DFT results

LiNi4Ge2 in P4_2/mnm | DFT-r2SCAN | conventional cell volume 180.2 Å³ | number of atoms in the cell 14
KScGe2O6 in C2/c | DFT-HSE06 | cell volume V 530.0 Å³ | number of formula units Z 4